First-principles data

With PET-MAD-S 1.6 (machine-learned potential), we obtain for Be4 Mg1 S1 Se4 in I-4m2 a ΔH<sub>f</sub> of -1.1 eV atom⁻¹.
Calculations on Cl8 Ge2 Na1 Sc1 in P-1 with r²SCAN+rVV10 yield a ΔH<sub>f</sub> of -1.6 eV atom⁻¹.
Calculations on alpha-KYbW with PBE+U yield a ΔH<sub>f</sub> of -2.5 eV atom⁻¹.
Calculations on ScMn2 in Cmcm with r2SCAN meta-GGA yield a ΔH<sub>f</sub> of -0.1 eV atom⁻¹.